First-principles data

1. tetragonal IrV: revPBE unit-cell volume (Z = 1) 28.15 Å³
2. Mn3ZnGe2 [P6/mmm]: r²SCAN (remark: doubtful) unit-cell volume 96.58 Å³, number of atoms in the cell 6
3. barium lanthanum sodium sulfide BaLaNaS3 [Cmcm]: HSE06 unit cell volume 657.7 Å³, number of formula units Z 4, volume per atom 27.40 Å³
4. Ta-Rh compound TaRh2 [Cmmm]: PET-OMAD-S (machine-learned potential) conventional cell volume (12 atoms) 176.0 Å³
5. Au8Ca3La3LiMg6Te6 [P4/nmm]: r²SCAN cell volume (Z = 2) 1329 Å³, volume per atom 24.61 Å³
6. MoNi3 [Pmmm]: r²SCAN unit-cell volume (4 atoms) 46.65 Å³, volume per atom 11.66 Å³
7. mercury antimonide HgSb2 [I4122]: r²SCAN+rVV10 conventional cell volume 382.3 Å³, number of atoms in the cell 12, volume per atom 31.86 Å³
8. potassium niobium oxide K4NbO4 [P-421c]: r²SCAN unit cell volume (Z = 2) 446.8 Å³
9. CGe2Si [Pmm2]: WC conventional cell volume (Z = 1) 64.87 Å³, volume per atom 16.22 Å³
10. magnesium tungsten boride MgWB4 [Immm]: r²SCAN unit-cell volume (12 atoms) 105.4 Å³
11. NbSbSi [P4/nmm]: r²SCAN unit cell volume 109.9 Å³, number of formula units Z 2
12. Mn2Se4Si [I-42m]: r²SCAN (remark: doubtful: it relaxed to a cell whose proportions differ from the given one's by over 8%) unit-cell volume 363.0 Å³, number of atoms in the cell 14
13. C4H8N2O3 [P21/c]: r²SCAN+rVV10 unit cell volume 545.4 Å³, number of atoms in the cell 68, volume per atom 8.020 Å³
14. AsGe5Nb3 [C2]: r²SCAN+SOC cell volume V (Z = 2) 292.2 Å³
15. CSiSn2 [P3m1]: PBEsol volume of the conventional unit cell 84.51 Å³, number of atoms in the cell 4
16. ordered In0.75Ga0.25P [P-43m]: PBEsol volume of the unit cell (8 atoms) 191.3 Å³, volume per atom 23.91 Å³
17. ScPS4 [P-1]: r²SCAN+rVV10 volume of the conventional unit cell 263.5 Å³, number of formula units Z 2, volume per atom 21.96 Å³
18. potassium protactinium selenide K2Pa2Se5 [Cmce]: r²SCAN+rVV10 unit cell volume (Z = 4) 992.9 Å³
19. Ca2O8Se3 [P-1]: r²SCAN unit cell volume (26 atoms) 391.6 Å³
20. CPbSSn [P3m1]: rev-vdW-DF2 volume of the conventional unit cell (4 atoms) 95.09 Å³
21. CaCl2-type SnO2 [Pnnm]: r²SCAN unit cell volume (Z = 2) 72.87 Å³, volume per atom 12.15 Å³
22. ruthenium platinum oxide RuPtO4 [Cmmm]: SevenNet-0 (machine-learned potential) unit-cell volume 133.0 Å³, number of formula units Z 2
23. Rb3ReO5 [P3121]: r²SCAN unit-cell volume (27 atoms) 523.8 Å³
24. AsMn3Sb2 [C2/c]: r²SCAN cell volume V (Z = 4) 484.8 Å³
25. rhombohedral silver tantalate [R3c]: r²SCANh conventional cell volume (hexagonal axes, 30 atoms) 361.8 Å³
26. ordered BeTe0.5Se0.5 [P-4m2]: GFN1-xTB (tight binding) volume of the conventional unit cell (4 atoms) 77.23 Å³, volume per atom 19.31 Å³
27. AuN2Te [P-1]: r²SCAN+rVV10 unit cell volume 203.7 Å³, number of atoms in the cell 8
28. cobalt [Fm-3m]: r²SCAN unit cell volume 43.42 Å³, number of atoms in the cell 4
29. Ca2Ag6Zn [P-3m1]: r²SCAN+D3(BJ)-ATM unit cell volume (Z = 1) 182.0 Å³
30. Al3Ga3As4Sb2 [Cm]: PET-OMAD-S+D3(BJ) (machine-learned potential) volume of the unit cell 573.8 Å³, number of formula units Z 2, volume per atom 23.91 Å³
31. Zn-Sn compound ZnSn2 [Fm-3m]: HSE06 cell volume 303.3 Å³, number of formula units Z 4, volume per atom 25.27 Å³
32. LaNi2OP [Cmcm]: PET-MAD-S 1.6 (machine-learned potential) unit cell volume 272.6 Å³, number of atoms in the cell 20, volume per atom 13.63 Å³